Computed values

Within G0W0 from r2SCAN, LiNb2O4 (space group P-3m1) is found to have a quasiparticle band narrowing at the Fermi energy (G₀W₀ on top of r²SCAN) of 0.00 %, a width of the occupied bands in r²SCAN-based single-shot GW of 0.60 eV and a G0W0 quasiparticle weight at the Fermi level (r2SCAN starting point) of 0.57.